* orthorhombic Cu2La2Sn (space group Cmmm): DFT-r2SCAN compression modulus 64 GPa
* orthorhombic perovskite GaLaO3, neutral oxygen vacancy (V_O), under oxygen-rich conditions, 8d position at fractional coordinates 0.23, 0.54, 0.73: DFT-r2SCAN E_form 5.66 eV